First-principles data

DFT (r2SCAN) predicts that P₂SbTi₅ in I4/mcm has a mean Bader basin volume (Ti) of 11.7 Å³, a mean Bader basin volume (Sb) of 28.8 Å³ and a mean Bader basin volume (P) of 19.4 Å³.

DFT (r2SCAN) predicts that HfPd₆Zn in P4/mmm has a mean Bader basin volume (Hf) of 12.2 Å³, a mean Bader basin volume (Pd) of 16.3 Å³ and a mean Bader basin volume (Zn) of 11.6 Å³.

r2SCAN+rVV10 gives AsSb in R3m a mean Bader basin volume (Sb) of 26.4 Å³ and a mean Bader basin volume (As) of 25.3 Å³.

DFT (r2SCAN) gives P₂Si₂Zr₅ in Cmce a mean Bader basin volume (Zr) of 14.9 Å³, a mean Bader basin volume (Si) of 21.5 Å³ and a mean Bader basin volume (P) of 23.9 Å³.

r2SCAN+rVV10 predicts that FrGdHgSe₃ in Cmcm has a mean Bader basin volume (Fr) of 41.8 Å³, a mean Bader basin volume (Gd) of 17.5 Å³, a mean Bader basin volume (Hg) of 24.2 Å³ and a mean Bader basin volume (Se) of 36.1 Å³.

DFT (r2SCAN) predicts that AlCo₂ in Cmmm has a mean Bader basin volume (Co) of 14.5 Å³ and a mean Bader basin volume (Al) of 5.4 Å³.

DFT (r2SCAN) gives C₆Nb₅Ta in C2/m a mean Bader basin volume (Ta) of 10.7 Å³, a mean Bader basin volume (Nb) of 10.8 Å³ and a mean Bader basin volume (C) of 11.7 Å³.

DFT (r2SCAN) predicts that TiPt2Cu in Pmmn has a mean Bader basin volume (Ti) of 8.9 Å³, a mean Bader basin volume (Pt) of 18.6 Å³ and a mean Bader basin volume (Cu) of 11.1 Å³.

DFT (r2SCAN) gives BC₃Lu₃ in Cmcm a mean Bader basin volume (Lu) of 13.3 Å³, a mean Bader basin volume (B) of 4.7 Å³ and a mean Bader basin volume (C) of 17.4 Å³.

r2SCAN+rVV10 predicts that AgCl₄IRb₂ in C2/c has a mean Bader basin volume (Rb) of 28.5 Å³, a mean Bader basin volume (Ag) of 30.5 Å³, a mean Bader basin volume (I) of 45.1 Å³ and a mean Bader basin volume (Cl) of 35.4 Å³.

r2SCAN+U gives F₆LiNiZn in P4₂nm a mean Bader basin volume (Li) of 2.9 Å³, a mean Bader basin volume (Zn) of 8.4 Å³, a mean Bader basin volume (Ni) of 7.1 Å³ and a mean Bader basin volume (F) of 12.6 Å³.

DFT (r2SCAN) gives LaMgAg4Zn2 in R-3m a mean Bader basin volume (La) of 23.9 Å³, a mean Bader basin volume (Mg) of 6.0 Å³, a mean Bader basin volume (Ag) of 23.8 Å³ and a mean Bader basin volume (Zn) of 16.9 Å³.

r2SCAN+U predicts that CuMg₃₀O₃₂Zn in P4/mmm has a mean Bader basin volume (Cu) of 8.7 Å³, a mean Bader basin volume (Mg) of 4.4 Å³, a mean Bader basin volume (Zn) of 8.6 Å³ and a mean Bader basin volume (O) of 13.9 Å³.

r2SCAN+rVV10 gives K₂Sb₂Se₆Sn in P3̄ a mean Bader basin volume (K) of 22.1 Å³, a mean Bader basin volume (Sn) of 16.9 Å³, a mean Bader basin volume (Sb) of 25.6 Å³ and a mean Bader basin volume (Se) of 36.6 Å³.

DFT (r2SCAN) predicts that IrLa₄Zn in F4̄3m has a mean Bader basin volume (La) of 28.6 Å³, a mean Bader basin volume (Ir) of 31.3 Å³ and a mean Bader basin volume (Zn) of 29.6 Å³.

DFT (r2SCAN) predicts that PdCuAgAu in P4mm has a mean Bader basin volume (Pd) of 16.2 Å³, a mean Bader basin volume (Cu) of 10.8 Å³, a mean Bader basin volume (Ag) of 15.8 Å³ and a mean Bader basin volume (Au) of 18.3 Å³.